First-principles data

* Hg2Ni2SF6 (Fd-3m): r2SCAN cell volume V 1230 Å³, number of atoms in the cell 88
* LiAlO2 (I-42d): r2SCAN cell volume V 161.0 Å³, number of atoms in the cell 16, volume per atom 10.06 Å³
* monoclinic Ba6Te3SeBr2 (No. 12): r2SCAN+rVV10 cell volume V 938.6 Å³, number of atoms in the cell 24
* rhombohedral HgAlSbSe (No. 160): HSE06 cell volume V (hexagonal axes) 351.3 Å³, number of formula units Z 3
* tetragonal Nb2AuAl (No. 139): r2SCAN cell volume V 134.5 Å³, number of atoms in the cell 8
* tetragonal Mn10B4GaGe (No. 97): PET-OMat-S (machine-learned potential) cell volume V (Z = 2) 331.9 Å³
* Pb2ZrTiO6 (Amm2): MACE-MPA-0 (machine-learned potential) cell volume V 287.9 Å³, number of atoms in the cell 20
* tetragonal Ti3RhNi2 (No. 123): r2SCAN+rVV10 cell volume V (6 atoms) 82.14 Å³, volume per atom 13.69 Å³
* monoclinic Ni2TeS3 (No. 4): r2SCAN+rVV10 cell volume V 205.0 Å³, number of formula units Z 2
* trigonal Li3Ag14IBr18 (No. 157): r2SCAN+D4 cell volume V (36 atoms) 1024 Å³
* monoclinic K3In2I5 (No. 12): PBEsol cell volume V (20 atoms) 835.6 Å³
* LiPd2In (Fm-3m): LDA cell volume V (Z = 4) 235.7 Å³
* hexagonal Sc2AlN (No. 194): r2SCAN cell volume V (Z = 2) 129.0 Å³
* orthorhombic Cs2AgSb (No. 63): r2SCAN cell volume V 680.2 Å³, number of formula units Z 4
* Rh6VO4(PO4)5 (Amm2): r2SCAN cell volume V (Z = 2) 782.6 Å³
* Sr3CaO4 (Pm-3m): PET-OMAD-S (machine-learned potential) cell volume V 128.5 Å³, number of atoms in the cell 8
* Cu2MnGaSe4 (I-4): PBEsol cell volume V 341.2 Å³, number of atoms in the cell 16
* C2H6Se6 (P21/c): rVV10 cell volume V 514.8 Å³, number of formula units Z 2, volume per atom 18.38 Å³
* NaCl-type zirconium monophosphide: r2SCAN cell volume V 148.0 Å³, number of formula units Z 4
* orthorhombic MgY2Al (No. 71): r2SCAN cell volume V 200.0 Å³, number of atoms in the cell 8
* orthorhombic VTiO4 (No. 65): MACE-MPA-0 (machine-learned potential) cell volume V 127.0 Å³, number of formula units Z 2
* tetragonal Hf3TiO8 (No. 121): PET-MAD-S 1.6+D3(BJ) (machine-learned potential) cell volume V 259.2 Å³, number of formula units Z 2, volume per atom 10.80 Å³
* orthorhombic Re3MoO12 (No. 47): MACE-MPA-0 (machine-learned potential) cell volume V (16 atoms) 220.7 Å³, volume per atom 13.80 Å³
* orthorhombic Sn3CuO4 (No. 38): LDA cell volume V 262.8 Å³, number of formula units Z 2